r²SCAN predicts that Y2NiGe3 [Fddd] has a volume of 19.6 Å^3/atom.
HSE06+SOC predicts that In0.875Ga0.125P/InP on In0.875Ga0.125P(110) has an electron barrier from In<sub>0.875</sub>Ga<sub>0.125</sub>P into InP of 0.0209 eV, a hole barrier from In<sub>0.875</sub>Ga<sub>0.125</sub>P into InP of -0.0466 eV, a calculated E<sub>g</sub>(In<sub>0.875</sub>Ga<sub>0.125</sub>P) of 1.44 eV and a calculated E<sub>g</sub>(InP) of 1.42 eV.
r²SCAN gives Ni1 Pd1 S2 [P-4m2] a solar absorptance at zero transmittance of 56 %, a luminous transmittance T<sub>lum</sub> for a 10 nm thin film of 25 %, a spectral width of the indefinite-permittivity range of 0.00 eV and a mean imaginary part of the interband dielectric function from 800 to 2500 nm of 6.7.
r2SCAN+SOC gives Ag2 Ba2 P1 Sb1 [P-6m2] (remark: The undoped crystal's own electrons and holes change the coefficient by 10 μV/K or more up to 10¹⁸ per cm³ at 300 K, up to 10¹⁹ at 600 K and up to 10²⁰ at 900 K, and the second set's often at heavier doping and lower temperature too. Those values hang on the gap, and on giving electrons and holes the same relaxation time. r2SCAN usually makes a gap too narrow. HSE06 gives these bands a gap of 0.38 eV) a Seebeck coefficient S<sub>a</sub> of the undoped material at 300 K of 56 μV K⁻¹, a Seebeck coefficient S<sub>a</sub> of the undoped material at 600 K of 13 μV K⁻¹, a Seebeck coefficient S<sub>a</sub> of the undoped material at 900 K of 14 μV K⁻¹, a S<sub>c</sub> (undoped, 300 K) of -106 μV K⁻¹, a S<sub>c</sub> (undoped, 600 K) of -94 μV K⁻¹ and a S<sub>c</sub> (undoped, 900 K) of -108 μV K⁻¹.
r²SCAN predicts that the (221) surface of FeCoPt2 [P4/mmm] has a specific surface energy of 2.27 J/m².
In the lab, CrTe (B8_1 (NiAs type), P63/mmc) shows a band gap of 0 eV (metallic, no gap). r2SCAN+DMFT at 600 K with a fixed double counting, paramagnetic predicts that CrTe [P4/nmm] (double counting: fixed, kelvin: 600) has a calculated paramagnetic-phase band gap from dynamical mean-field theory of 0.0 eV, a max. long-lived local moment m<sub>z</sub> (DMFT, PM phase) of 3.44 Bohr magnetons and a largest equal-time local moment along one axis in DMFT of 3.72 Bohr magnetons.
HSE06 predicts that Sc3Br7Cl [Cm] has a calculated electronic band gap of 0.00 eV.
r2SCAN+U shifted to the HSE06 gap gives O24 P6 Ti3 V2 W1 [R3] a long-wavelength limit of the optical refractive index n<sub>∞</sub> of 1.97, an electronic part of the relative permittivity (ε<sub>el</sub>) of 3.87, a refractive index n (λ = 589 nm) of 1.60, an optical birefringence (λ → ∞) of 0.230, a birefringence Δn at 589 nm of 0.722 and a direct absorption edge (α = 1 μm⁻¹) of 1.08 eV.
HSE06 predicts that a neutral vacancy on the antimony sublattice (V<sub>Sb</sub>) (8-fold site) in Hf2 Sb3 Sn1 [P-4m2] (supercell size: 24 atoms) has an average DOS within approximately ±0.4 eV of the Fermi level of 0.357 states/eV per atom.
r²SCAN gives beryllium selenide [P4<sub>2</sub>/mnm] a stiffness coefficient c<sub>11</sub> of 107 GPa, a stiffness coefficient c<sub>12</sub> of 57.8 GPa, a stiffness coefficient c<sub>13</sub> of 42.4 GPa, a stiffness coefficient c<sub>33</sub> of 163 GPa, a stiffness coefficient c<sub>44</sub> of 46.4 GPa and a stiffness coefficient c<sub>66</sub> of 30.5 GPa.
DD-RSH-CAM predicts that aluminum on the silicon site (Al<sub>Si</sub>) in silicon diselenide [P2<sub>1</sub>/c] (4e Wyckoff site, (x, y, z) = (0.16, 0.15, 0.28)) (remark: further charges may be stable) has an acceptor ionization energy (0/1-) of 0.87 eV and an E<sub>c</sub> − ε(0/1-) of 2.90 eV.
r²SCAN gives CsK2AlO3 [C2/m] a rigidity modulus of 16 GPa and a modulus of elasticity in tension of 44 GPa.
r2SCAN+rVV10 predicts that Pd(001) in contact with YVO<sub>4</sub>(100) has a vertical distance across the interface of 1.89 angstrom.
r2SCAN+rVV10 predicts that Co3PtMn4 [Im-3m] has a magnetic moment of 2.14 μB per atom.
r²SCAN gives Al1 Mg3 Pt12 [P4/mmm] a formation energy per atom of -0.65 eV/atom.
GGA-PBEsol gives Cl1 Cs1 I3 K1 Pd1 [Pm] a transverse wave speed c<sub>T</sub> in a polycrystalline solid of 1.125 km/s and a θ<sub>D</sub> from elastic constants of 108.3 K.